According to MACE-MPA-0 (machine-learned potential), monoclinic Li3TaO4 (lithium orthotantalate) in C2/m (biaxially strained by +1% in the (001) plane) has an energy relative to the unstrained cell of 1.215 meV/atom and a mean in-plane stress, positive in tension of 1.956 GPa.
According to r²SCAN, Al3BP3As in Pmm2 (+1% biaxial strain in the (001) plane) has an energy relative to the unstrained cell of 1.849 meV/atom and a mean in-plane stress, positive in tension of 1.591 GPa.
At the PET-OMat-S (machine-learned potential) level, orthorhombic TiNbRu3Ga in Amm2 (uniaxial [001] strain of -1.5%) shows an energy relative to the unstrained cell of 2.531 meV/atom and a uniaxial stress, positive in tension of -3.557 GPa.
According to PET-OMat-S (machine-learned potential), monoclinic BaSrNb4O12 (SBN50) in P2/m (biaxially strained by +2.4% in the (100) plane) has an energy relative to the unstrained cell of 7.936 meV/atom and a mean in-plane stress, positive in tension of 3.641 GPa.
According to LAK, 3C-SiC in F-43m (+4.5% biaxial strain in the (111) plane, other dimensions held) has an energy relative to the unstrained cell of 72.00 meV/atom and a mean in-plane stress, positive in tension of 22.54 GPa.
At the r²SCAN level, half-Heusler ZrCoAs (biaxially strained by +1.2% in the (001) plane) shows an energy relative to the unstrained cell of 4.585 meV/atom and a mean in-plane stress, positive in tension of 3.805 GPa.
According to PET-MAD-S 1.6 (machine-learned potential), Zr2AuGa3 in R-3m (+2.4% biaxial strain in the (11-20) plane, other dimensions held) has an energy relative to the unstrained cell of 19.10 meV/atom and a mean in-plane stress, positive in tension of 6.926 GPa.